Sr2ZnO3 in Immm / HSE06 / calculated E_gap 2.4 eV
TaVIr₆Al₄ in No. 139, -1.2% uniaxial strain along [001] / LDA / calculated E_gap 0.0 eV